Calculated properties

CaCu3O4 (space group Pm-3n) was studied in r2SCAN meta-GGA, where its CV at 50 K equals 16.8 J/(mol K), its CV at 100 K equals 62.4 J/(mol K), its CV at 200 K equals 129.6 J/(mol K), its CV at 298 K equals 160.8 J/(mol K), its CV at 600 K equals 188.8 J/(mol K) and its CV at 1000 K equals 195.2 J/(mol K).
Nd3MnAlS7 (space group P63) was studied in r2SCAN meta-GGA, where its vibrational contribution to the entropy at 50 K equals 36 J/(mol K), its vibrational contribution to the entropy at 100 K equals 116 J/(mol K), its vibrational contribution to the entropy at 200 K equals 262 J/(mol K), its vibrational contribution to the entropy at 298 K equals 365 J/(mol K), its vibrational contribution to the entropy at 600 K equals 564 J/(mol K) and its vibrational contribution to the entropy at 1000 K equals 714 J/(mol K).
Within r2SCAN meta-GGA, Hf2FeP2 (space group P63/mmc) is found to have an E_hull of 137 meV atom⁻¹, a cohesive energy (E_coh) of 5.85 eV/atom, a total DOS at the Fermi energy of 0.49 per eV per atom, a band-structure Sommerfeld coefficient γ_band of 5.75 mJ/(mol K²), a density ρ of 10.12 g/cm^3 and an energy of formation including the spin-orbit interaction of -1.021 eV/atom.
IrSiO4 (space group P21) was studied in PET-MAD, harmonic, at constant volume, on a structure that the potential relaxed and DFT didn't, where its lattice specific heat Cv at 298 K (harmonic phonons, ML potential) equals 97.8 J/(mol K).
LaGe3 (space group P63/mmc) was studied in r2SCAN meta-GGA, where its E_hull equals 88 meV atom⁻¹, its cohesive energy (E_coh) equals 4.38 eV/atom, its total DOS at the Fermi energy equals 0.40 per eV per atom, its band-structure Sommerfeld coefficient γ_band equals 3.76 mJ/(mol K²) and its density ρ equals 6.73 g/cm^3.
Within PBEsol+DMFT, TiPtAl5 (space group P4/mmm) is found to have a γ of 9.856 mJ/(mol K²).
Within PBEsol+DMFT, Nb2CS2 (space group R-3m) (-1.6% uniaxial strain along [11-20]) is found to have a γ of 3.595 mJ/(mol K²).
Within r2SCAN meta-GGA, Ca3Pd2Ag4 (space group C2/m) is found to have an E_hull of 79 meV atom⁻¹, a cohesive energy (E_coh) of 3.24 eV/atom, a total DOS at the Fermi energy of 0.34 per eV per atom, a band-structure Sommerfeld coefficient γ_band of 7.20 mJ/(mol K²) and a density ρ of 6.38 g/cm^3.
Co4NiPt3 (space group Immm) was studied in r2SCAN meta-GGA, where its E_hull equals 20 meV atom⁻¹, its cohesive energy (E_coh) equals 5.18 eV/atom, its total DOS at the Fermi energy equals 0.77 per eV per atom, its band-structure Sommerfeld coefficient γ_band equals 14.64 mJ/(mol K²), its density ρ equals 14.4 g/cm^3 and its energy of formation including the spin-orbit interaction equals -0.101 eV/atom.
Mg6MnO8 (space group Fm-3m) was studied in r2SCAN+U, where its vibrational contribution to the entropy at 50 K equals 3 J/(mol K), its vibrational contribution to the entropy at 100 K equals 22 J/(mol K), its vibrational contribution to the entropy at 200 K equals 106 J/(mol K), its vibrational contribution to the entropy at 298 K equals 200 J/(mol K), its vibrational contribution to the entropy at 600 K equals 418 J/(mol K) and its vibrational contribution to the entropy at 1000 K equals 600 J/(mol K).
Ni3InSnS2 (space group R-3m) (-0.75% biaxial strain in the (0001) plane) was studied in PBEsol+DMFT, where its γ equals 7.280 mJ/(mol K²).
In experiments on V2O5 (Pmmn), the heat capacity is 127.7 J/(mol K) (298 K). divanadium pentoxide (V2O5) (space group Pnma) was studied in r2SCAN+rVV10, where its CV at 50 K equals 19.6 J/(mol K), its CV at 100 K equals 51.1 J/(mol K), its CV at 200 K equals 96.6 J/(mol K), its CV at 298 K equals 123.2 J/(mol K), its CV at 600 K equals 156.1 J/(mol K) and its CV at 1000 K equals 167.3 J/(mol K).
Within PBEsol+DMFT, HfTiSe2Te2 (space group P3m1) (-2% biaxial strain in the (0001) plane) is found to have a γ of 4.938 mJ/(mol K²).
Ca2FeO4 (space group I41/acd) was studied in r2SCAN+U, where its E_hull equals 5 meV atom⁻¹, its total DOS at the Fermi energy equals 0.10 per eV per atom, its band-structure Sommerfeld coefficient γ_band equals 1.61 mJ/(mol K²) and its density ρ equals 3.99 g/cm^3.
Within r2SCAN meta-GGA, Zr8FeGa2 (space group C2/m) is found to have an E_hull of 125 meV atom⁻¹, a cohesive energy (E_coh) of 5.27 eV/atom, a total DOS at the Fermi energy of 0.79 per eV per atom, a band-structure Sommerfeld coefficient γ_band of 20.5 mJ/(mol K²) and a density ρ of 6.75 g/cm^3.
Within r2SCAN+rVV10, Y5Zn2Te2 (space group Cmcm) is found to have an E_hull of 0.0 meV atom⁻¹, a cohesive energy (E_coh) of 4.24 eV/atom, a total DOS at the Fermi energy of 0.67 per eV per atom, a band-structure Sommerfeld coefficient γ_band of 14.31 mJ/(mol K²), a density ρ of 5.93 g/cm^3 and an energy of formation including the spin-orbit interaction of -0.892 eV/atom.